DFT results

Formula	Symmetry	Method	Remark	Result
FrCm2F8	C2/m, monoclinic	r²SCAN	-	cell volume (22 atoms) 362.3 Å³; volume per atom 16.47 Å³
Ba8Zn3HgAs2P6	P1	SevenNet-0 (machine-learned potential)	-	unit cell volume 639.5 Å³; number of formula units Z 1
Be2Pb3S3Se2	R-3m, rhombohedral	HSE06	-	unit cell volume (hexagonal axes) 636.6 Å³; number of formula units Z 3; volume per atom 21.22 Å³
TbOBr	P4/nmm, tetragonal	PBE	-	volume of the conventional unit cell (Z = 2) 141.1 Å³; volume per atom 23.52 Å³
CuMn2InTe4	I-42m, tetragonal	MACE-MPA-0 (machine-learned potential)	-	unit-cell volume (Z = 2) 510.9 Å³
ScAlSi	Cmcm	r²SCAN	-	unit cell volume (Z = 4) 206.2 Å³; volume per atom 17.18 Å³
Hf3Zn2Sn	P4/mmm	r2SCAN-L	-	cell volume 114.4 Å³; number of formula units Z 1; volume per atom 19.07 Å³
LiMg7Hg7TcSe8S8	Pm, monoclinic	r2SCAN+rVV10	-	volume of the conventional unit cell (32 atoms) 803.8 Å³
A15 trivanadium silicide	-	PBEsol	-	volume of the conventional unit cell 100.6 Å³; number of atoms in the cell 8
YIn2Ga2N5	Imm2	BEEF-vdW	-	unit cell volume (20 atoms) 296.9 Å³
Li9Fe6V(PO4)8	Pm, monoclinic	r2SCAN+U	-	cell volume 574.6 Å³; number of atoms in the cell 56
ferrous bromide	C2/m, monoclinic	rVV10	not the ground state	cell volume V (6 atoms) 150.6 Å³
HfSiO4	P-4m2	MACE-MPA-0 (machine-learned potential)	-	cell volume V (6 atoms) 64.11 Å³; volume per atom 10.68 Å³
ZnSc2Se4	R3m, rhombohedral	r2SCAN+D3(BJ)	-	unit-cell volume (hexagonal axes, Z = 3) 526.1 Å³
MgZn2SeTe2	I-4m2, tetragonal	PBEsol	-	unit cell volume 331.3 Å³; number of atoms in the cell 12; volume per atom 27.61 Å³
tantala	Pmmn, orthorhombic	HSE06	-	conventional cell volume (14 atoms) 192.8 Å³
KCu5S3	Pmma, orthorhombic	r2SCAN+rVV10	-	unit cell volume 308.2 Å³; number of atoms in the cell 18
Mg2TiSnO6	R3	MACE-MPA-0 (machine-learned potential)	-	unit cell volume (hexagonal axes, 30 atoms) 336.4 Å³; volume per atom 11.21 Å³
T2-MgAl2C2	-	r²SCAN	-	volume of the unit cell 56.76 Å³; number of formula units Z 1
TiWCu2	P4mm, tetragonal	PET-MAD-S 1.6 (machine-learned potential)	-	unit cell volume (Z = 1) 55.51 Å³
MgPSe3	R-3, rhombohedral	r2SCAN+D3(BJ)	-	volume of the unit cell (hexagonal axes) 711.0 Å³; number of atoms in the cell 30; volume per atom 23.70 Å³
Mg2Cd4TeSSe4	C2/m	HISS	-	unit cell volume (24 atoms) 538.9 Å³
Nd5AsSe5	C2/m	r²SCAN	-	cell volume V 638.4 Å³; number of formula units Z 2; volume per atom 29.02 Å³
Sm2Ir3Ge5	Ibam	r²SCAN	-	cell volume V (40 atoms) 729.2 Å³; volume per atom 18.23 Å³
PdSiGe	Pmn21	OFR2	-	unit cell volume (6 atoms) 98.94 Å³
ZrHf2TiN4	Cm	PBEsol	-	volume of the unit cell 176.0 Å³; number of formula units Z 2
RbMoO3F	P1	r²SCAN	-	conventional cell volume 99.84 Å³; number of formula units Z 1
Cs2CoPdO4	C2/m	r2SCAN+U+rVV10	-	unit cell volume 353.8 Å³; number of formula units Z 2; volume per atom 22.11 Å³
CaBi2HfO6	R3, rhombohedral	MACE-MPA-0 (machine-learned potential)	-	unit cell volume (hexagonal axes) 461.0 Å³; number of formula units Z 3; volume per atom 15.37 Å³
ZnGa2SnN4	Pm	PET-MAD-S 1.6 (machine-learned potential)	-	cell volume V (Z = 1) 99.42 Å³; volume per atom 12.43 Å³
BeCdO2	P3m1	AM05	-	cell volume (4 atoms) 44.38 Å³
AlB3N4	P-43m	PBEsol	-	unit cell volume 55.71 Å³; number of formula units Z 1